Computed values

When VNpF6 (Fm-3m, No. 225) is calculated with r2SCAN+U, the nearest-neighbour V–F distance is 2.05 Å and the nearest-neighbour Np–F distance is 2.19 Å.

We ran PBEsol on SrBa3O4 (Pm-3m, No. 221) (+4.5% shear strain between [110] and [001]) (remark: without LO-TO splitting) and found that its highest-frequency Γ mode without LO–TO splitting is 223 1/cm.

We ran r2SCAN on Sn2PdSrGe (I4mm, No. 107) and found that its compression modulus is 68 GPa.

When BeK2Si4O10 (P21/c, No. 14) is calculated with r2SCAN, the cell volume per atom is 13.7 Å³/atom.